Calculated properties

## Mg$_4$As$_2$Te [Fd-3m]
HSEsol results
net spin moment: 0.00 μB per atom

## ScZrCoCu [F-43m]
r2SCAN results
Sc magnetic moment: -0.22 μB
Zr magnetic moment: -0.24 μB
Co magnetic moment: 1.42 μB
Cu magnetic moment: -0.06 μB